Computed values

With r2SCAN+rVV10, we obtain for TlCuPaSe3 in Cmcm, #63 a mean Bader basin volume V_Bader of Tl of 29.7 Å³, a mean Bader basin volume V_Bader of Cu of 14.4 Å³, a mean Bader basin volume V_Bader of Pa of 20.9 Å³ and a mean Bader basin volume V_Bader of Se of 30.9 Å³.
Calculations on Cs2V4O9 in I-42d, #122 with r2SCAN+U yield a mean Bader basin volume V_Bader of Cs of 34.8 Å³, a mean Bader basin volume V_Bader of V of 8.1 Å³ and a mean Bader basin volume V_Bader of O of 16.6 Å³.
With r2SCAN+rVV10, we obtain for BeSO4·4H2O in I-4c2, #120 a mean Bader basin volume V_Bader of Be of 1.3 Å³, a mean Bader basin volume V_Bader of H of 1.5 Å³, a mean Bader basin volume V_Bader of S of 3.6 Å³ and a mean Bader basin volume V_Bader of O of 18.2 Å³.
Calculations on Cu3Al in I4/mmm, #139 with r2SCAN meta-GGA yield a mean Bader basin volume V_Bader of Cu of 13.7 Å³ and a mean Bader basin volume V_Bader of Al of 7.1 Å³.